First-principles data

Compound  Symmetry  System  Method  Lowest Γ-point phonon frequency excluding acoustic modes (imaginary reported as negative) [cm⁻¹]  Isotropic average of the lattice thermal conductivity tensor at room temperature [W m⁻¹ K⁻¹]  Phonon thermal conductivity perpendicular to the c-axis at room temperature [W m⁻¹ K⁻¹]  c-axis phonon thermal conductivity κ_ph at room temperature [W m⁻¹ K⁻¹]  Average lattice thermal conductivity of the isotopically pure crystal at room temperature [W m⁻¹ K⁻¹]
hexagonal NaNbS2  P63/mmc, hexagonal  ε_[0001] = -1%, uniaxial  DFT-PBEsol  54.93  14.45  19.19  4.962  14.52